Computed values

CaLa₂Au₈ (C2/m) by r2SCAN meta-GGA → G-modulus 15.1 GPa, modulus of elasticity 42.7 GPa, Poisson's ratio 0.42, ρ_calc 12.6 g/cc, B 84.5 GPa, universal anisotropy factor AU 5.5